Simulation summary

At the DFT (r2SCAN) level, TiTaN [Cmmm] shows a net magnetic moment of 0.00 μB per atom. At the HSE06+BSE level, RbSc2F7 [Cmmm] shows a binding energy of the lowest direct exciton of 2.184 eV, an energy of the lowest bright exciton of 6.408 eV and a refractive index at 589 nm with excitons of 1.592. At the DFT (r2SCAN) level, Pt2Ag3 [R-3m] shows a lattice constant a of 2.803 Å, a lattice constant c of 35.69 Å, a density of 14.64 g/cm³ and a mean distance to the nearest neighbour of 2.803 Å. At the DFT (r2SCAN) level, NaCuMnSe2 [Cm] (+0.8% biaxial strain in the (001) plane) (remark: doubtful) shows a hole mass (harmonic mean over directions) of 0.451 m_e. At the DFT (r2SCAN) level, glassy Co58Hf19Nb17Ge6 (remark: a learned potential made the glass) shows a density of 10.420 g/cm³, a mean coordination of 12.335, a mean bond length of 2.715 Å and a formation energy of -0.080 eV/atom. According to DFT (r2SCAN), Hf4Ni3Pt [Pmm2] has an elastic constant (C44) of 90.3 GPa, an elastic constant (C55) of 8.9 GPa and an elastic constant (C66) of 93.6 GPa. According to DFT (r2SCAN), Ba3YHf2O9 [P-3m1] has a plasma frequency of 1.33 eV, a rms Fermi velocity of 1.65 ×10⁵ m/s, a resistivity times mean free path of 49.4 ×10⁻¹⁶ Ω m², a lowest plasma frequency of 1.21 eV, a highest plasma frequency of 1.38 eV and a resistivity times mean free path along best axis of 45.8 ×10⁻¹⁶ Ω m². According to DFT (r2SCAN), a (10-11)-oriented surface of MAX-phase Ti2GaN (terminated by half a layer of N, with Ga beneath) has a work function of 4.13 eV.